Calculated properties

With DFT (r2SCAN), we obtain for KOH in P21/c a phonon contribution to the entropy (T = 50 K) of 6.6 J/(mol K), a phonon contribution to the entropy (T = 100 K) of 23.1 J/(mol K), a phonon contribution to the entropy (T = 200 K) of 50.7 J/(mol K), a phonon contribution to the entropy (T = 298 K) of 69.9 J/(mol K), a phonon contribution to the entropy (T = 600 K) of 109.8 J/(mol K) and a phonon contribution to the entropy (T = 1000 K) of 142.2 J/(mol K). Experimentally, KOH (P21/m) has a standard entropy of 79.29 J/(mol K) (298 K).